First-principles data

With PET-OMat-S (machine-learned potential), we obtain for Ta2ZrSi6 (C222) a volume of the conventional unit cell (Z = 2) of 275.6 Å³ and a volume per atom of 15.31 Å³.
Calculations on Li$_2$NiRh$_5$B$_2$ (P4/mbm) with r2SCAN yield a volume of the conventional unit cell of 239.6 Å³ and a number of formula units Z of 2.
Calculations on MgCdZn$_4$Se$_2$Te$_4$ (C222) with SevenNet-0+D3(BJ) (machine-learned potential) yield a volume of the conventional unit cell of 672.4 Å³ and a number of formula units Z of 2.
With MACE-MPA-0 (machine-learned potential), we obtain for Ti$_2$AlRh (P4/mmm) (remark: doubtful: it relaxed to a cell whose proportions differ from the given one's by over 8%) a volume of the conventional unit cell of 61.19 Å³ and a number of atoms in the cell of 4.
Calculations on SnGe$_3$Te$_4$ (Cmmm) with PBE yield a volume of the conventional unit cell of 453.3 Å³, a number of atoms in the cell of 16 and a volume per atom of 28.33 Å³.
With r2SCAN+D3(BJ), we obtain for Re2S2SeTe (P3m1) a volume of the conventional unit cell of 120.1 Å³, a number of formula units Z of 1 and a volume per atom of 20.01 Å³.
Calculations on In2GaP2As (P3m1) with PBE yield a volume of the conventional unit cell (6 atoms) of 153.1 Å³.
Calculations on TaNbRu2 (P4/mmm) with PBEsol yield a volume of the conventional unit cell of 62.27 Å³ and a number of formula units Z of 1.
With r2SCAN, we obtain for Zr5In3 (P63/mcm) a volume of the conventional unit cell of 368.5 Å³ and a number of formula units Z of 2.
With PBEsol, we obtain for ZnCdSn$_2$As$_4$ (P1) a volume of the conventional unit cell (24 atoms) of 634.9 Å³.
Calculations on cubic lead titanate (Pm-3m) with r2SCAN yield a volume of the conventional unit cell (5 atoms) of 60.62 Å³.
With r2SCAN, we obtain for KHg$_2$AlO$_4$ (P2/c) a volume of the conventional unit cell of 290.2 Å³ and a number of atoms in the cell of 16.
Calculations on sodium diselenide (P6$_3$/mmc) with r2SCAN yield a volume of the conventional unit cell of 200.8 Å³, a number of formula units Z of 2 and a volume per atom of 25.10 Å³.
Calculations on C$_{15}$H$_{18}$BrNO$_3$ (P2$_1$) with r2SCAN+rVV10 yield a volume of the conventional unit cell of 702.2 Å³ and a number of atoms in the cell of 76.
With MACE-MPA-0 (machine-learned potential), we obtain for TiSnTeSSe$_2$ (P1) a volume of the conventional unit cell of 194.1 Å³, a number of atoms in the cell of 6 and a volume per atom of 32.34 Å³.
With r2SCAN+D4, we obtain for ilmenite-type manganese titanate a volume of the conventional unit cell (hexagonal axes, Z = 6) of 319.8 Å³.